Pb7Se4Te3 [R3m] / MACE-MPA-0 (machine-learned potential) / formation energy -0.51 eV per atom
Rb2AcUTe4 [P2/m] / r2SCAN+rVV10 shifted to the HSE06 gap / calculated onset above band gap 0.06 eV / onset of direct absorption at 10 per μm 3.55 eV / direct absorption at 589 nm 4.5 per μm / efficiency of an ideal solar cell 0.5 μm thick by direct absorption 29.8 %
titanium platinum nickel silicide Ti3Pt2NiSi3 [Imm2], neutral Ti-on-Pt antisite defect, supercell size: 36 atoms / HSE06 hybrid DFT / calculated gap between filled and empty levels 0.018 eV / net spin moment of the cell 4 μB / largest spin moment on one atom 1.265 μB
Ti3NiPd2Ge3 [Amm2] / HSE06 hybrid DFT / volume 14.8 Å³ per atom
amorphous La58Ba42 oxide / r2SCAN+rVV10 (remark: a learned potential made the glass; this method failed its lab check; its conductivities tend to be low) / Allen-Feldman thermal conductivity (100 K) 0.401 W/(m K) / Allen-Feldman thermal conductivity (150 K) 0.497 W/(m K) / Allen-Feldman thermal conductivity (200 K) 0.553 W/(m K) / Allen-Feldman thermal conductivity (250 K) 0.586 W/(m K) / Allen-Feldman thermal conductivity (400 K) 0.631 W/(m K) / Allen-Feldman thermal conductivity (500 K) 0.643 W/(m K)
ZnHf(SO4)3 [R3c], (11-20) face, terminated by 4 O, with S and S beneath, from the bulk band edges / r2SCAN meta-GGA / surface ionization energy 9.86 eV
intermetallic VRh6Al [P4/mmm] / r2SCAN meta-GGA / width of hyperbolic range 0.00 eV / mean interband ε2 from 800 to 2500 nm 67
intermetallic V3Cr2Fe [P4/mmm] / r2SCAN meta-GGA / reflectance (450 nm) 58 % / reflectance (550 nm) 53 % / reflectance (633 nm) 53 % / reflectance (650 nm) 53 %